Computed values

r2SCAN+rVV10 predicts that Cs2MgI2Br2 in I4/mmm has a density-of-states mass of conduction electrons of 0.70 mₑ, a CB effective density of states at 300 K of 1.5e+19 cm⁻³, an E_CB2 − E_CB1 of 0.61 eV, a hole effective mass of 0.97 mₑ, a DOS effective mass m*_DOS (holes) of 2.1 mₑ and a valence-band effective DOS at 300 K of 7.6e+19 cm⁻³.
r2SCAN+U gives a neutral F vacancy in La2NiO3F2 in Cccm (F-rich) a change in net magnetic moment of 1 μB.
r²SCAN predicts that FeNi₃ in Cmmm, orthorhombic has a DOS(EF) of 0.79 per eV per atom.
r2SCAN+rVV10 gives Y₄SnBi₃ in Pm-3m, cubic an imaginary dielectric function ε2 (interband only) at 0.5 eV of 25, an imaginary dielectric function ε2 (interband only) at 0.75 eV of 25, an imaginary dielectric function ε2 (interband only) at 1 eV of 13, an imaginary dielectric function ε2 (interband only) at 1.25 eV of 11, an imaginary dielectric function ε2 (interband only) at 1.5 eV of 11 and an imaginary dielectric function ε2 (interband only) at 2 eV of 9.2.
rev-vdW-DF2 gives Ta2SnS2Se4 in P3m1 a R(589 nm) of 30.62 %, a refractive index at 589 nm of 3.422, an optical extinction coefficient at a wavelength of 589 nm of 0.416, a refractive index at 193 nm of 1.957 and an optical extinction coefficient at a wavelength of 193 nm of 2.447.
r²SCAN predicts that an Agᵢ center in In₂(CN₂)₃ in R-3c, rhombohedral (remark: may include the filling of a band) has a binding energy of a single interstitial Ag atom of -2.08 eV.
r²SCAN predicts that Zr4VC4 in I4/m has a theoretical density of 6.271 g/cm³, an average nearest-neighbor distance of 2.189 angstrom, an a-axis length of 7.218 angstrom, a cell length c of 4.715 angstrom and a ⟨d⟩ from the V site to its 4 NNs of 2.181 angstrom.
r²SCAN predicts that FePt₉Ga₂ in P4/mmm, tetragonal has a ρ × λ (worst axis) of 15.6 ×10⁻¹⁶ Ω m².
GGA-PBEsol predicts that Sc₄Ir₃RhPt₄Zn₄ in P-43m, cubic has a cell volume per atom of 15.0 Å3/atom.
r2SCAN+U gives FePdSbO₆ in P-31c, trigonal a hydrostatic pressure coefficient of the energy gap of 12.7 meV/GPa, a calculated band gap volume deformation potential of -2.32 eV, a calculated V(∂Eg^dir/∂V) of -2.47 eV, a d ln μ/d ln V of the magnetic moment μ of 0.04 and an inverse volume compressibility of 183 GPa.
LDA gives the (110) CaAg₂TeSe₄ surface in Imma, orthorhombic (film 14.1 angstroms in thickness) a vacuum work function of 5.00 eV.
GGA-PBEsol gives the (110) Sc₂RhPd surface in P4/mmm, tetragonal (film 11.3 angstroms in thickness) a density of states within about 0.2 eV of the Fermi energy of 0.630 states/eV per atom.
AM05 predicts that BaScHg₂Al₂ in P-3m1, trigonal has a density of states within about 0.2 eV of the Fermi energy of 0.534 states/eV per atom.
r²SCAN predicts that the (101) Ca₄Nb₂O₉ surface in P2₁/c, monoclinic has a specific surface energy of 0.97 J m⁻².
r²SCAN predicts that Sc6PdAs2Se3 in C2/m has a Sc 3d contribution to N(EF) in states per eV per Sc atom of 0.83, a Pd 4d contribution to N(EF) in states per eV per Pd atom of 0.095, an As 4s contribution to N(EF) in states per eV per As atom of 0.003, an As 4p contribution to N(EF) in states per eV per As atom of 0.055 and a Se 4p contribution to N(EF) in states per eV per Se atom of 0.061.
r²SCAN gives La₁₂GaSi₅ in Immm, orthorhombic a reflectance (λ = 450 nm) of 53 %, a reflectance (λ = 550 nm) of 56 %, a reflectance (λ = 633 nm) of 57 % and a reflectance (λ = 650 nm) of 58 %.
r2SCAN+U predicts that MgV₆O₁₅ in P1, triclinic has an average net Bader charge per Mg atom of 1.79 e, an average net Bader charge per V atom of 2.29 e and an average net Bader charge per O atom of -1.03 e.
r²SCAN gives the (111) surface of CaCu2O4 in Pmna (ending in O over Cu, from the bulk band edges) an E_vac − E_CBM of 5.27 eV.
a thermal average over PBEsol's bands (fitted to HSE06's, with spin-orbit coupling) gives AgCd₂AlSe₄ in I-42m, tetragonal a hole transport effective mass m*σ from HSE06 bands of 0.937 mₑ.
r²SCAN predicts that Sr5Cu2Ga in I4/mcm has a Cu-site Vzz of -2.15 ×10²¹ V/m², a Cu quadrupolar asymmetry parameter ηQ of 0.94, a magnitude of CQ(Cu) of 11.4 MHz and a highest Cu NQR frequency of 6.51 MHz.
r²SCAN gives Sr₂Sn₃O₈ in C2/m, monoclinic (evaluated at temperature T = 300 K) a median phonon mean free path for heat conduction of 76 nm, a v_median of heat-carrying phonons of 2.9 km/s and a median heat-carrier lifetime of 22 ps.
r2SCAN+U gives BaCaFe4O8 in P-31m an rms vibrational amplitude of barium along a single axis at T = 298 K of 0.107 angstrom, an rms vibrational amplitude of calcium along a single axis at T = 298 K of 0.081 angstrom, an rms vibrational amplitude of iron along a single axis at T = 298 K of 0.076 angstrom and an rms vibrational amplitude of oxygen along a single axis at T = 298 K of 0.104 angstrom.
r²SCAN gives Ti8FeAg3 in P4/mmm a ρ × λ (worst axis) of 40.8 ×10⁻¹⁶ Ω m².
PET-MAD, harmonic, on a structure that the potential relaxed and DFT didn't gives InTe in Fm-3m a TO phonon frequency at Γ of 80.5 cm⁻¹.
r2SCAN+rVV10 gives Zr3IBr7 in P3m1 a bulk modulus K of 20 GPa.
r²SCAN gives the (110) Ni₈Ge surface in I4/mmm, tetragonal (top layer 3 Ni, then 3 Ni) a vacuum work function of 4.91 eV.
r²SCAN gives Ga2PAs in P4/mmm (on the lattice of In2PAs) (remark: doubtful) a density of states within about 0.2 eV of the Fermi energy of 0.603 states/eV per atom.
HSE06 predicts that VWO₅ in Pnma, orthorhombic has a calculated E_gap of 2.87 eV.
r2SCAN+rVV10 gives Nb₃Au(110) on Rb₃AuO(110) a shortest nearest-neighbor distance across the interface of 1.86 angstrom and an interfacial dipole energy of 3.35 eV.
r²SCAN predicts that CoAgZn2 in P4/mmm has a Co 3d contribution to N(EF) in states per eV per Co atom of 0.47, an Ag 4d contribution to N(EF) in states per eV per Ag atom of 0.029 and a Zn 3d contribution to N(EF) in states per eV per Zn atom of 0.010.
r2SCAN+rVV10 gives C₉H₁₃NOS₂ in P2₁/m, monoclinic a G of 5.5 GPa, a Young's modulus of elasticity of 14.2 GPa, a Poisson's ratio (μ) of 0.30, a theoretical density of 1.48 g/cm³, an inverse volume compressibility of 11.5 GPa and a universal anisotropy index (5G_V/GR + KV/KR − 6) of 0.82.
r2SCAN+rVV10 and r2SCAN gives Mg₂CdTe₃ in Cc, monoclinic a Fröhlich coupling constant α for electrons of 0.514, an electron polaron binding energy of 14 meV, an e⁻ polaron eff. mass of 0.19 mₑ, a hole Fröhlich coupling constant of 1.13, a hole polaron binding energy of 32 meV and a polaron mass for holes of 0.99 mₑ.